Computed values

Ca3 Ga3 N5 in P-1
functional: r²SCAN shifted to the HSE06 gap
n(589 nm) at 19° from the b axis: 2.36
refractive index (589 nm, 31° from c): 2.37
n(589 nm) at 20° from the a axis: 2.42

ordered Rb1.5Na0.5HgH4 in P-3m1
functional: r²SCAN shifted to the HSE06 gap
index of refraction at 589 nm for light polarized perpendicular to the c-axis: 1.88
refractive index along the c axis at 589 nm: 1.87

C10H10Ag3N3O12S2 in Pc
functional: r²SCAN+rVV10 shifted to the HSE06 gap
n(589 nm) at 18° from the a axis: 1.69
index of refraction for b-polarized light (589 nm): 1.80
refractive index (589 nm, 52° from c): 1.98

C33H20 in I-4
functional: r²SCAN+rVV10 shifted to the HSE06 gap
index of refraction at 589 nm for light polarized perpendicular to the c-axis: 1.94
refractive index along the c axis at 589 nm: 1.89

K2 O6 Rh2 Sn1 in C2/m
functional: r²SCAN shifted to the HSE06 gap
refractive index along c* at a wavelength of 589 nm: 1.92
real part of the refractive index for E ∥ a at 589 nm: 2.22
index of refraction for b-polarized light (589 nm): 2.22

potassium tetrachlorostannate(II) (K2SnCl4) in Cmmm
functional: r²SCAN+rVV10 shifted to the HSE06 gap
real part of the refractive index for E ∥ a at 589 nm: 1.76
index of refraction for b-polarized light (589 nm): 1.79
refractive index along the c axis at 589 nm: 1.81

Fe2 Na2 Np1 O6 in Cm
functional: r²SCAN+U shifted to the HSE06 gap
refractive index along c* at a wavelength of 589 nm: 2.00
n(589 nm) at 8° from the b axis: 2.72
n(589 nm) at 8° from the a axis: 2.91

Pb4GdSb3O13 in R3m
functional: r²SCAN shifted to the HSE06 gap
index of refraction at 589 nm for light polarized perpendicular to the c-axis: 2.26
refractive index along the c axis at 589 nm: 2.27

C10H10Cl4N6Zn in Cmc21
functional: r²SCAN+rVV10 shifted to the HSE06 gap
real part of the refractive index for E ∥ a at 589 nm: 1.89
index of refraction for b-polarized light (589 nm): 1.77
refractive index along the c axis at 589 nm: 1.61

C12H18CdN10O10P2 in P-1
functional: r²SCAN+rVV10 shifted to the HSE06 gap
n(589 nm) at 19° from the a axis: 1.53
refractive index (589 nm, 19° from c): 1.79
n(589 nm) at 23° from the b axis: 1.95

HfSe2 in R-3m
functional: r²SCAN+rVV10 shifted to the HSE06 gap
index of refraction at 589 nm for light polarized perpendicular to the c-axis: 4.09
refractive index along the c axis at 589 nm: 2.97
observed: HfSe2 (P-3m1): refractive index = 2.84 (at 589 nm, only one index listed), refractive index = 2.84

K3NaHf2Se6 in C2/m
functional: r²SCAN+rVV10 shifted to the HSE06 gap
refractive index along c* at a wavelength of 589 nm: 2.49
index of refraction for b-polarized light (589 nm): 2.71
real part of the refractive index for E ∥ a at 589 nm: 2.74